Computed values

C2 V5 (C2/c), gap: HSE06 / Meep, on r2SCAN / mask's difference in best focus between two pitches: 7.1 nm / contrast of the mask's dense lines: 92.9 %